DFT results

crystal, space group, theory, remark, highest optical phonon frequency at Γ [cm⁻¹]
MgMn2B2, I4/mmm, HSE, doubtful: it relaxed to a cell whose proportions differ from the given one's by over 8%; without LO-TO splitting, 647
CGe2Si5, Pmm2, GFN1-xTB (tight binding), without LO-TO splitting, 501
HfCuNiAl, F-43m, SevenNet-l3i5 (machine-learned potential), without LO-TO splitting, 233
α-Li₃N, -, r²SCAN, has imaginary modes; without LO-TO splitting, 682